DFT results

| Compound | Space group | Theory | Result |
|---|---|---|---|
| RbCuZrS₃ | Cmcm | revPBE | volume of the unit cell 579.1 Å³; number of formula units Z 4 |
| Co₃Ga | Pm-3m | DFT (r2SCAN) | volume of the unit cell (Z = 1) 46.40 Å³ |
| ZrWN₂ | P-6m2 | DFT (PBEsol) | volume of the unit cell 50.13 Å³; number of formula units Z 1; volume per atom 12.53 Å³ |
| AlN | Fm-3m | DFT (PBE) | volume of the unit cell 67.70 Å³; number of atoms in the cell 8; volume per atom 8.462 Å³ |
| LuHAt₂ | P6₃/mmc | r2SCAN+D3(BJ) | volume of the unit cell (Z = 2) 218.4 Å³ |
| Ca2ZnSSe2 | Cmc21 | MACE-MPA-0 (machine-learned potential) | volume of the unit cell (24 atoms) 678.2 Å³ |
| Pt₆CoSi₇ | P4/mmm | BEEF-vdW | volume of the unit cell 198.3 Å³; number of formula units Z 1; volume per atom 14.16 Å³ |
| HfTi₂Co₂Li₃ | Ama2 | DFT (r2SCAN) | volume of the unit cell 489.7 Å³; number of atoms in the cell 32; volume per atom 15.30 Å³ |
| ZrMoN₂ | P-6m2 | DFT (PBE) | volume of the unit cell 44.14 Å³; number of atoms in the cell 4 |
| RaMg₂SeS₂ | Immm | PET-MAD-S 1.6 (machine-learned potential) | volume of the unit cell 303.0 Å³; number of atoms in the cell 12 |
| Ga₂BiAs | P-4m2 | DFT (r2SCAN) | volume of the unit cell 108.6 Å³; number of formula units Z 1 |
| PbRe₂O₈ | P-3 | DFT (r2SCAN) | volume of the unit cell (Z = 3) 591.0 Å³ |